Simulation summary

We ran DFT-PBEsol on intermetallic CoPd2Ni2 (I4mm) and found that its volume of the conventional unit cell is 122.0 Å³, its number of formula units Z is 2 and its volume per atom is 12.20 Å³. When intermetallic CoCuSn2 (Pnnm) is calculated with RPBE, the volume of the conventional unit cell (8 atoms) is 148.1 Å³ and the volume per atom is 18.51 Å³.